First-principles data

At the SevenNet-0 (machine-learned potential) level, Heusler VRu2Si (at 10 GPa) (remark: not the ground state) shows a lowest q = 0 optical phonon frequency ν_opt (minus sign if imaginary) of 94.00 1/cm.